When Y7Ga3N2 (Cmmm) is calculated with r2SCAN, the real part of the dielectric constant at a wavelength of 633 nm is 3.8 and the ε_2 at 633 nm is 22.

We ran r2SCAN on Sc2Hf2C3 (C2/m) and found that its real part of the dielectric constant at a wavelength of 633 nm is 3.5 and its ε_2 at 633 nm is 13.

We ran r2SCAN on La4Pd3Ge (Pmm2) and found that its real part of the dielectric constant at a wavelength of 633 nm is -1.8 and its ε_2 at 633 nm is 16.

We ran r2SCAN on Zr2Sb (C2/m) and found that its real part of the dielectric constant at a wavelength of 633 nm is 2.8 and its ε_2 at 633 nm is 20.

We ran r2SCAN on Y2Rh4Zn2B (I4/mmm) and found that its real part of the dielectric constant at a wavelength of 633 nm is 0.78 and its ε_2 at 633 nm is 20.

When BaAg3Te3 (P63/m) is calculated with r2SCAN+rVV10, the real part of the dielectric constant at a wavelength of 633 nm is 5.2 and the ε_2 at 633 nm is 0.36.

When BaSr (P-6m2) is calculated with r2SCAN, the real part of the dielectric constant at a wavelength of 633 nm is -1.7 and the ε_2 at 633 nm is 13.

When CaIn3 (I4/mmm) is calculated with r2SCAN, the real part of the dielectric constant at a wavelength of 633 nm is -22 and the ε_2 at 633 nm is 17.

We ran r2SCAN on MgNi4As2 (P42/mnm) and found that its real part of the dielectric constant at a wavelength of 633 nm is -3.6 and its ε_2 at 633 nm is 15.

We ran r2SCAN on Mg2Pd2Au (Cmc21) and found that its real part of the dielectric constant at a wavelength of 633 nm is -11 and its ε_2 at 633 nm is 12.

We ran r2SCAN+rVV10 on SrIr (P63/mmc) and found that its real part of the dielectric constant at a wavelength of 633 nm is 4.8 and its ε_2 at 633 nm is 15.

We ran r2SCAN on SrCr2P2 (I4/mmm) and found that its real part of the dielectric constant at a wavelength of 633 nm is 4.2 and its ε_2 at 633 nm is 8.4.

When ScMgInSn (Pmmm) is calculated with r2SCAN, the real part of the dielectric constant at a wavelength of 633 nm is -11 and the ε_2 at 633 nm is 25.

We ran r2SCAN on Sr2NiIn2 (C2/m) and found that its real part of the dielectric constant at a wavelength of 633 nm is -6.4 and its ε_2 at 633 nm is 13.

We ran r2SCAN on Y2Rh5B2Sb (P4/mbm) and found that its real part of the dielectric constant at a wavelength of 633 nm is 6.2 and its ε_2 at 633 nm is 17.

We ran r2SCAN on V3MnRu2 (P4/mmm) and found that its real part of the dielectric constant at a wavelength of 633 nm is 7.8 and its ε_2 at 633 nm is 31.

When bismuth tetroxide (I4/m) is calculated with r2SCAN, the real part of the dielectric constant at a wavelength of 633 nm is 3.9 and the ε_2 at 633 nm is 0.45.

We ran r2SCAN on Ti5NbRu6 (Immm) and found that its real part of the dielectric constant at a wavelength of 633 nm is 25 and its ε_2 at 633 nm is 34.

When SrCoGa (P4/nmm) is calculated with r2SCAN+rVV10, the real part of the dielectric constant at a wavelength of 633 nm is -3.1 and the ε_2 at 633 nm is 15.

We ran r2SCAN on Hf2Sn (Pnma) and found that its real part of the dielectric constant at a wavelength of 633 nm is 4.3 and its ε_2 at 633 nm is 23.

We ran r2SCAN on ZrAgZnIn (Pmmm) and found that its real part of the dielectric constant at a wavelength of 633 nm is 2.9 and its ε_2 at 633 nm is 11.

When WCo7 (Fm-3m) is calculated with r2SCAN, the real part of the dielectric constant at a wavelength of 633 nm is -5.2 and the ε_2 at 633 nm is 40.

We ran r2SCAN on ScPt2Si3 (C2/m) and found that its real part of the dielectric constant at a wavelength of 633 nm is 10 and its ε_2 at 633 nm is 16.

We ran r2SCAN on Pt9Cu3B5 (P-62m) and found that its real part of the dielectric constant at a wavelength of 633 nm is -4.6 and its ε_2 at 633 nm is 22.

When Ba2AuZn7 (P-4m2) is calculated with r2SCAN, the real part of the dielectric constant at a wavelength of 633 nm is -13 and the ε_2 at 633 nm is 17.

We ran r2SCAN on TiRhPd (P63/mmc) and found that its real part of the dielectric constant at a wavelength of 633 nm is 18 and its ε_2 at 633 nm is 40.

When BaAg2Sb2 (P4/nmm) is calculated with r2SCAN+rVV10, the real part of the dielectric constant at a wavelength of 633 nm is 11 and the ε_2 at 633 nm is 9.3.

When La4IrGa3 (Pmm2) is calculated with r2SCAN, the real part of the dielectric constant at a wavelength of 633 nm is -1.1 and the ε_2 at 633 nm is 20.

We ran r2SCAN on ScIr2 (P63/mmc) and found that its real part of the dielectric constant at a wavelength of 633 nm is 0.23 and its ε_2 at 633 nm is 46.

We ran r2SCAN+rVV10 on Ga2SnBi2 (P4/mbm) and found that its real part of the dielectric constant at a wavelength of 633 nm is -33 and its ε_2 at 633 nm is 30.

When ScZrNiPt (F-43m) is calculated with r2SCAN, the real part of the dielectric constant at a wavelength of 633 nm is -2.3 and the ε_2 at 633 nm is 10.

When Zr5NbC6 (C2/m) is calculated with r2SCAN, the real part of the dielectric constant at a wavelength of 633 nm is 7.2 and the ε_2 at 633 nm is 14.